Q: What does HSE06 give for the V_Te defect in tellurium-I?
A: The trap level E_t − E_v (+2/+1) is 0.02 eV, the trap level E_t − E_v (+1/0) is 0.11 eV and the trap level E_t − E_v (0/-1) is 0.18 eV.

Task: estimate the G0W0@r2SCAN, with spin-orbit coupling where it matters, at 300 K result for K2BiNbO6 (Fm-3m).
Answer: m*_DOS (electrons, G0W0) 0.55 mₑ

Q: What does r2SCAN give for BaRhF5 (P212121)?
A: The elastic constant C11 is 66.9 GPa, the elastic constant C12 is 42.9 GPa, the elastic constant C13 is 37.7 GPa, the elastic constant C22 is 84.0 GPa, the elastic constant C23 is 43.9 GPa and the elastic constant C33 is 115 GPa.

Q: What does r2SCAN give for URuGa5 (P4/mmm)?
A: The mass per unit volume is 9.03 g/cm^3.